{"compound": "TaNb3In", "space_group": "C2/m, no. 12", "method": "DFT-r2SCAN", "N(E_F) with SOC [per eV per atom]": 1.00}
{"compound": "IrCo", "space_group": "P-6m2", "system": "(11-20) surface, 7.9 Å film", "method": "DFT (LDA)", "work function φ [eV]": 5.04}
{"compound": "Ti4GaSi", "space_group": "I422, no. 97", "method": "HISS", "density of states within about 0.2 eV of the Fermi energy [states/eV per atom]": 0.430}
{"compound": "Rb3Mo10O30", "space_group": "C2/m, no. 12", "method": "DFT-HSE06", "maximum absolute site-projected moment within Mo spheres [μB]": 0.17}
{"compound": "TlAgMgHgS4", "space_group": "I-4, no. 82", "system": "Vac_Ag[0]", "method": "DFT-r2SCAN", "total magnetic moment change ΔM upon vacancy formation [μB]": 0.00}
{"compound": "AsSeI", "space_group": "P2_1/c, no. 14", "method": "r2SCAN+rVV10", "E_form [eV per atom]": -0.18}
{"compound": "Au2GeBi", "space_group": "Pmmn, no. 59", "method": "DFT-r2SCAN", "absorption cross section per unit volume of a small sphere in water from 400 to 700 nm [μm²/μm³]": 15, "absorption cross section per unit volume of a small sphere in water from 700 to 1350 nm [μm²/μm³]": 3.2}
{"compound": "RhPtSb2", "space_group": "P-3m1, no. 164", "method": "PBEsol+SOC", "resistivity ρ_a at room temperature [μΩ-cm]": 20, "electrical resistivity along the c axis at room temperature [μΩ-cm]": 29}